DFT results

- CoCrI4 (P21212): r2SCAN+U+rVV10 magnetic moment 0.00 μB/formula unit
- CsAlO2 (Fd-3m): DFT (PBE) magnetic moment 0.00 μB/formula unit
- Li$_{3}$Mn$_{2}$P$_{3}$O$_{12}$ (Pna2$_{1}$, No. 33): r2SCAN+U (remark: the magnetic order is undecided) magnetic moment 0.00 μB/formula unit
- LuY2Fe3Co6 (R-3m): r2SCAN meta-GGA (remark: another spin order may be lower) magnetic moment 14.49 μB/formula unit
- Mn$_{3}$CuLi$_{2}$O$_{8}$ (C2/m, No. 12): DFT (PBE) magnetic moment 0.00 μB/formula unit
- Na3SbO4 (P2/c): r2SCAN+rVV10 magnetic moment 0.00 μB/formula unit
- MgCdTe2 (Pmn21): r2SCAN+rVV10 magnetic moment 0.00 μB/formula unit
- Fe6PtNi (P4/mmm): DFT-LDA (remark: another spin order may be lower) magnetic moment 16.85 μB/formula unit
- TcMnHg$_{2}$F$_{12}$ (C2/m, No. 12): DFT-LDA (remark: doubtful; another spin order may be lower) magnetic moment 2.98 μB/formula unit
- BiAuAs$_{6}$P$_{8}$ (Pnma, No. 62): r2SCAN meta-GGA magnetic moment 0.00 μB/formula unit
- K2CuVSe4 (Fddd): DFT (PBE) magnetic moment 0.00 μB/formula unit
- Zn$_{3}$Al$_{3}$V$_{2}$ (C222, No. 21): HSE03 (remark: another spin order may be lower) magnetic moment 3.06 μB/formula unit
- AlRbO$_{2}$ (Pbca, No. 61): r2SCAN meta-GGA magnetic moment 0.00 μB/formula unit
- OsNbSi (P-62m, No. 189): DFT (PBE) magnetic moment 0.00 μB/formula unit
- MnPbO$_{3}$ (P6$_{3}$/mmc, No. 194): DFT (PBE) (remark: other calculations of this phase find no net moment) magnetic moment 3.0 μB/formula unit
- Tl3SrMn2Cl9 (P-3m1): r2SCAN+U+rVV10 magnetic moment 0.00 μB/formula unit
- TlAlI4 (Pmn21): HSEsol magnetic moment 0.00 μB/formula unit
- ZrNiF$_{6}$ (Fm-3m, No. 225): WC (remark: other calculations of this phase find no net moment) magnetic moment 2.0 μB/formula unit
- Mn$_{3}$Fe$_{2}$WP$_{6}$O$_{24}$ (P1, No. 1): r2SCAN+U magnetic moment 13.00 μB/formula unit
- RuCoNbTi (Imma, No. 74): WC (remark: another spin order may be lower) magnetic moment 1.54 μB/formula unit
- K$_{2}$GeBr$_{6}$ (I4/m, No. 87): r2SCAN+rVV10 magnetic moment 0.00 μB/formula unit
- ScLiCl$_{2}$ (P6$_{3}$/mmc, No. 194): r2SCAN meta-GGA magnetic moment 0.00 μB/formula unit
- Os$_{4}$BaP$_{12}$ (Im-3, No. 204): DFT (PBE) magnetic moment 0.00 μB/formula unit
- TiCo2Pt (P4/mmm): mBEEF (remark: doubtful) magnetic moment 1.9 μB/formula unit
- ZnAl2Se4 (I-4): HSEsol magnetic moment 0.00 μB/formula unit
- BiTi$_{2}$ScO$_{6}$ (I4mm, No. 107): DFT (PBEsol) (remark: another spin order may be lower) magnetic moment 1.28 μB/formula unit
- Pb$_{2}$TeBr$_{2}$ (Pnma, No. 62): HSEsol magnetic moment 0.00 μB/formula unit
- Sn$_{6}$CoMn$_{5}$ (Immm, No. 71): HSE06 hybrid DFT (remark: another spin order may be lower) magnetic moment 20.92 μB/formula unit
- Bi$_{2}$O$_{3}$F (Pn-3m, No. 224): r2SCAN+rVV10 magnetic moment 0.85 μB/formula unit
- SnSiO$_{4}$ (Cmcm, No. 63): r2SCAN meta-GGA magnetic moment 0.00 μB/formula unit
- GaTeI (Pnnm, No. 58): r2SCANh magnetic moment 0.00 μB/formula unit
- Co$_{8}$Si (I4/mmm, No. 139): r2SCAN meta-GGA magnetic moment 13.89 μB/formula unit